DFT results

Task: estimate the PET-OMat-S (machine-learned potential) result for tetragonal Sc₂V₂SiGe (space group I4mm).
Answer: unit cell volume 202.6 Å³ and number of formula units Z 2

Q: What does r2SCAN give for rhombohedral Ti₈C₂N₃ (space group R3̄m)?
A: The unit cell volume (hexagonal axes) is 461.8 Å³, the number of atoms in the cell is 39 and the volume per atom is 11.84 Å³.

Task: estimate the PET-MAD-S 1.6+D3(BJ) (machine-learned potential) result for monoclinic niobium molybdenum rhenium sulfide NbMoReS₆ (space group Cm).
Answer: unit cell volume (Z = 2) 325.8 Å³ and volume per atom 18.10 Å³

Q: What does r2SCAN give for orthorhombic Y-Fe-Co compound YFe₇Co₅ (space group Imm2)?
A: The unit cell volume (Z = 2) is 332.3 Å³ and the volume per atom is 12.78 Å³.